Computed values

r²SCAN predicts that tin aluminum indium nitride (Sn4AlInN2) (space group P-6m2) has a volume of the conventional unit cell of 163.1 Å³ and a number of formula units Z of 1. GGA-PBE gives cesium chromium chloride (Cs2CrCl4) (space group I41md) a volume of the conventional unit cell (28 atoms) of 982.5 Å³ and a volume per atom of 35.09 Å³.